Computed values

When Mg on Al's site in Ba3Al4O9 in P-1 (site 2i at 0.41 0.18 0.81) is calculated with r2SCAN with HSE06 band edges (remark: further charges may be stable), the zero-phonon line energy E_ZPL for capture of an electron by the defect with charge 0 is 4.00 eV, the lattice reorganization energy λ (e⁻ capture, initial q = 0) is 1.27 eV, the mean phonon energy ħω for electron capture at q = 0 is 56 meV, the lower limit of the Huang-Rhys parameter for electron capture at q = 0 is 22.8, the classical energy barrier to non-radiative electron capture by the defect in charge state 0 is 1.47 eV and the peak emission energy Eem for electron capture at charge 0 (if radiative) is 2.73 eV.